DFT results

Compound	Space group	Method	Formation enthalpy [eV/atom]
Sm3Bi	I-4	DFT (r2SCAN)	-0.56